Computed values

tetragonal intermetallic HfRuIn<sub>5</sub> [P4/mmm]; DFT (r2SCAN); partial DOS of Hf 5d states at E<sub>F</sub> per eV and Hf atom 0.71; partial DOS of Ru 4d states at E<sub>F</sub> per eV and Ru atom 0.82; partial DOS of In 5s states at E<sub>F</sub> per eV and In atom 0.045; partial DOS of In 5p states at E<sub>F</sub> per eV and In atom 0.21